Calculated properties

beryllium fluoride (C2/c, no. 15)
functional: r2SCAN
magnetic moment: 0.00 μB/formula unit

MgB2C4 (C2/c)
functional: r2SCAN
magnetic moment: 0.00 μB/formula unit

MnCoGa (P4/mmm)
functional: r2SCAN
magnetic moment: 1.16 μB/formula unit

LuCrO3 (Pnma)
functional: r2SCAN+U
magnetic moment: 0.00 μB/formula unit

Cu<sub>5</sub>Ba<sub>2</sub>O<sub>6</sub>Br<sub>2</sub> (Imm2, no. 44)
functional: r2SCAN+rVV10
remark: the magnetic order is undecided
magnetic moment: 1.00 μB/formula unit

Ba-Ni-Ga compound Ba<sub>2</sub>Ni<sub>2</sub>Ga (R-3m, no. 166)
functional: vdW-DF-cx
magnetic moment: 0.00 μB/formula unit

Zr-Ti-V-Ag compound Zr<sub>6</sub>TiV<sub>3</sub>Ag<sub>2</sub> (Pmm2, no. 25)
functional: PBEsol
remark: doubtful
magnetic moment: 0.38 μB/formula unit

TaTiZrLiC<sub>2</sub>S<sub>2</sub> (R3m, no. 160)
functional: r2SCAN
magnetic moment: 0.00 μB/formula unit

Os<sub>2</sub>Ir<sub>4</sub>Be<sub>4</sub>Si<sub>5</sub> (osmium iridium beryllium silicide) (Fmmm, no. 69)
functional: r2SCAN
magnetic moment: 0.00 μB/formula unit

CaFe4As2 (Cmmm)
functional: r2SCAN
magnetic moment: 0.00 μB/formula unit

LiOsWO6 (R3)
functional: r2SCAN+rVV10
magnetic moment: 0.00 μB/formula unit

CrTi<sub>3</sub>N<sub>4</sub> (chromium titanium nitride) (Pm-3m, no. 221)
functional: r2SCAN
magnetic moment: 2.34 μB/formula unit

Mo3Cr2C2N3 (I4mm)
functional: PBEsol
remark: another spin order may be lower
magnetic moment: 3.79 μB/formula unit

Co-Ni-Ga compound CoNi<sub>2</sub>Ga (P4/mmm, no. 123)
functional: PBEsol+SOC
magnetic moment: 1.85 μB/formula unit

rubidium tetrachlorocuprate (Cmce, no. 64)
functional: rVV10
magnetic moment: 1.00 μB/formula unit

Y-Co-Ni compound Y<sub>3</sub>Co<sub>2</sub>Ni (P4/mmm, no. 123)
functional: r2SCAN
magnetic moment: 1.15 μB/formula unit

Li<sub>3</sub>La<sub>3</sub>As<sub>4</sub> (lithium lanthanum arsenide) (I-43d, no. 220)
functional: r2SCAN
magnetic moment: 0.00 μB/formula unit

WTiIn<sub>2</sub>B<sub>4</sub>O<sub>6</sub>N<sub>4</sub> (P312, no. 149)
functional: r2SCAN
magnetic moment: 0.00 μB/formula unit

La4CoSn (C2/m)
functional: r2SCAN
magnetic moment: 0.31 μB/formula unit

Fe-Ni compound FeNi<sub>3</sub> (Fm-3m, no. 225)
functional: PBEsol
remark: another spin order may be lower
magnetic moment: 4.35 μB/formula unit

TlSc<sub>5</sub>S<sub>8</sub> (thallium scandium sulfide) (C2/m, no. 12)
functional: r2SCAN
magnetic moment: 0.00 μB/formula unit

beta-boron oxide
functional: HSE06
magnetic moment: 0.00 μB/formula unit

MnF4 (Cmce)
functional: r2SCAN+U
magnetic moment: 0.00 μB/formula unit

L21 MnNi<sub>2</sub>Ge
functional: r2SCAN
magnetic moment: 4.34 μB/formula unit

Mn<sub>4</sub>ZnSe<sub>2</sub>Te<sub>3</sub> (I-4m2, no. 119)
functional: r2SCAN
remark: another spin order may be lower
magnetic moment: 20.0 μB/formula unit

(NH4)3RbSn4Cl12 (P1)
functional: r2SCAN+rVV10
magnetic moment: 0.00 μB/formula unit

Co<sub>3</sub>MnN<sub>4</sub> (cobalt manganese nitride) (I-42m, no. 121)
functional: r2SCAN
magnetic moment: 0.31 μB/formula unit

Ta<sub>5</sub>Sr<sub>9</sub>TeO<sub>24</sub> (P1, no. 1)
functional: HSE06
magnetic moment: 0.00 μB/formula unit

Pa<sub>2</sub>GeTe (R-3m, no. 166)
functional: r2SCAN+rVV10
magnetic moment: 0.00 μB/formula unit

La-Al-Sn compound La<sub>3</sub>AlSn<sub>3</sub> (C2/m, no. 12)
functional: r2SCAN+rVV10
remark: the magnetic order is undecided
magnetic moment: 0.50 μB/formula unit

Sr<sub>2</sub>Cr<sub>2</sub>O<sub>5</sub> (strontium chromium oxide) (Pmmm, no. 47)
functional: PBEsol
remark: another spin order may be lower
magnetic moment: 4.76 μB/formula unit

Ti-Mo-Al compound TiMoAl<sub>2</sub> (I4/mmm, no. 139)
functional: r2SCAN
magnetic moment: 0.00 μB/formula unit